Computed values

r²SCAN gives orthorhombic Pd4Hf2ScSi4 in Immm, #71 a plasma frequency of 2.52 eV, a rms Fermi velocity of 2.90 ×10⁵ m/s, a resistivity times mean free path of 27.2 ×10⁻¹⁶ Ω m², a lowest plasma frequency of 1.98 eV, a highest plasma frequency of 3.14 eV and a resistivity times mean free path along best axis of 20.2 ×10⁻¹⁶ Ω m².
r²SCAN gives ZrTi2Ni4As4 in Pm a plasma frequency of 0.94 eV, a rms Fermi velocity of 1.67 ×10⁵ m/s, a resistivity times mean free path of 104 ×10⁻¹⁶ Ω m², a lowest plasma frequency of 0.72 eV, a highest plasma frequency of 1.12 eV and a resistivity times mean free path along best axis of 78.2 ×10⁻¹⁶ Ω m².
r²SCAN predicts that tetragonal Al5CoMn in P4/mmm, #123 has a plasma frequency of 5.13 eV, a rms Fermi velocity of 7.30 ×10⁵ m/s, a resistivity times mean free path of 14.2 ×10⁻¹⁶ Ω m², a lowest plasma frequency of 4.96 eV, a highest plasma frequency of 5.21 eV and a resistivity times mean free path along best axis of 13.4 ×10⁻¹⁶ Ω m².
r²SCAN gives BaOs4Sb12 in Im-3 a plasma frequency of 1.91 eV, a rms Fermi velocity of 2.22 ×10⁵ m/s and a resistivity times mean free path of 35.7 ×10⁻¹⁶ Ω m².